Simulation summary

## trigonal AlGa<sub>3</sub>In<sub>2</sub>P<sub>6</sub> in P3m1
PBE+D3(BJ) results
conventional cell volume (12 atoms): 268.3 Å³

## cubic AsCu<sub>2</sub> in Fm-3m
SCAN results
conventional cell volume (12 atoms): 178.3 Å³
volume per atom: 14.86 Å³

## YFe2C6 in P-31m
SCAN+rVV10 results
remark: doubtful: the cell's symmetry or starting geometry may have kept it from a lower structure
conventional cell volume: 110.4 Å³
number of formula units Z: 1

## rhombohedral cesium lead trifluoride
DFT (r2SCAN) results
conventional cell volume (hexagonal axes): 663.0 Å³
number of atoms in the cell: 30

## PtHg2 in P4/mmm
revTPSS results
conventional cell volume: 65.46 Å³
number of formula units Z: 1

## rhombohedral PSc<sub>2</sub>Tl in R-3m
r²SCAN+rVV10 results
conventional cell volume (hexagonal axes): 260.9 Å³
number of formula units Z: 3

## trigonal AlAs<sub>2</sub>In in P3m1
DFT (PBEsol) results
conventional cell volume: 407.3 Å³
number of formula units Z: 4

## bcc Fe in Im-3m
WC results
conventional cell volume (2 atoms): 21.82 Å³

## GdFeSi in P4/nmm
DFT (r2SCAN) results
conventional cell volume: 110.8 Å³
number of atoms in the cell: 6
volume per atom: 18.46 Å³

## tetragonal CoPd<sub>2</sub>Pt in I-4m2
DFT (PBEsol) results
conventional cell volume: 110.5 Å³
number of atoms in the cell: 8

## rhombohedral Cd<sub>2</sub>STe<sub>4</sub>Zn<sub>3</sub> in R3m
r²SCAN+rVV10+SOC results
conventional cell volume (hexagonal axes): 862.6 Å³
number of atoms in the cell: 30

## TiTaSe4 in P2/m
r²SCAN+rVV10 results
conventional cell volume (6 atoms): 132.8 Å³

## tetragonal Ag<sub>2</sub>HgO<sub>2</sub> in I4<sub>1</sub>/a
DFT (r2SCAN) results
conventional cell volume: 694.0 Å³
number of formula units Z: 8

## Sc2CuInO5 in P3m1
MACE-MPA-0 (machine-learned potential) results
remark: doubtful: it relaxed to a cell whose proportions differ from the given one's by over 8%
conventional cell volume (Z = 1): 125.1 Å³
volume per atom: 13.91 Å³

## cubic MnOsSiTi in F-43m
DFT (PBE) results
conventional cell volume: 208.2 Å³
number of atoms in the cell: 16

## TaPt2Cu in Pmmn
DFT (PBE) results
conventional cell volume: 121.1 Å³
number of formula units Z: 2
volume per atom: 15.14 Å³

## trigonal magnesium plumbide (Mg<sub>2</sub>Pb) in P-3m1
DFT (r2SCAN) results
conventional cell volume: 75.49 Å³
number of formula units Z: 1

## cubic InLi<sub>2</sub>Pb in Fm-3m
SevenNet-l3i5 (machine-learned potential) results
conventional cell volume (Z = 4): 339.6 Å³

## rhombohedral C<sub>2</sub>NbTa in R-3m
DFT (PBE) results
conventional cell volume (hexagonal axes): 135.0 Å³
number of formula units Z: 3

## orthorhombic BiF<sub>4</sub>Tl in Pmc2<sub>1</sub>
optB86b-vdW results
conventional cell volume (12 atoms): 202.1 Å³

## trigonal N<sub>3</sub>Sc<sub>2</sub>Y in P-3m1
DFT-LDA results
conventional cell volume (Z = 1): 71.53 Å³

## tetragonal AlGa<sub>2</sub>InP<sub>4</sub> in P-4m2
r²SCAN+D3(BJ) results
conventional cell volume: 170.5 Å³
number of formula units Z: 1

## Ti2SiGe3 in Cm
PET-OMat-S (machine-learned potential) results
conventional cell volume: 213.9 Å³
number of formula units Z: 2
volume per atom: 17.82 Å³

## tetragonal Ag<sub>2</sub>Cs<sub>2</sub>S<sub>4</sub>Ti in P4<sub>2</sub>/mcm
DFT (r2SCAN) results
conventional cell volume (Z = 2): 506.7 Å³

## Ta2NbO8 in P2
DFT (r2SCAN) results
conventional cell volume (Z = 2): 292.6 Å³

## Mg4PtAg3 in P4/mmm
DFT (r2SCAN) results
conventional cell volume (Z = 1): 138.5 Å³

## rhombohedral AlO<sub>3</sub>Sb in R3m
MACE-MPA-0 (machine-learned potential) results
conventional cell volume (hexagonal axes, Z = 3): 181.5 Å³

## hexagonal In<sub>5</sub>PdY<sub>3</sub> in P-62m
DFT (PBEsol) results
conventional cell volume: 209.5 Å³
number of atoms in the cell: 9
volume per atom: 23.28 Å³

## monoclinic Al<sub>2</sub>GaInSb<sub>4</sub> in C2/m
DFT (r2SCAN) results
conventional cell volume (16 atoms): 396.4 Å³
volume per atom: 24.78 Å³

## cubic GaGeLi in F-43m
HSE12s results
conventional cell volume: 212.4 Å³
number of formula units Z: 4

## tetragonal NbPdTa in P4/nmm
hybrid DFT (HSE06) results
conventional cell volume (6 atoms): 101.0 Å³
volume per atom: 16.83 Å³

## orthorhombic Pb<sub>4</sub>S<sub>3</sub>Se<sub>2</sub>Sn in Imm2
PET-OMat-S (machine-learned potential) results
conventional cell volume: 557.5 Å³
number of formula units Z: 2
volume per atom: 27.87 Å³